DFT results

HSE06 predicts that Na2CdSiSeS3 (space group P2) has a unit cell volume of 351.3 Å³ and a number of formula units Z of 2.
HSE06 gives monoclinic La<sub>4</sub>Zn<sub>4</sub>Si<sub>3</sub>Ge (space group No. 5) a unit cell volume of 542.9 Å³, a number of formula units Z of 2 and a volume per atom of 22.62 Å³.